First-principles data

We ran r²SCAN + spin-orbit coupling on Ta4Fe3 in P6/mmm and found that its orbital moments (spins along c, Fe) is 0.042 μB and its orbital moments (spins along a, Fe) is 0.073 μB.